Simulation summary

compound & symmetry & functional & DOS near E$_{F}$ (about ±0.2 eV) [states/eV per atom] \\
\hline
HfTaC$_{2}$ & No. 129 & PBEsol & 0.267 \\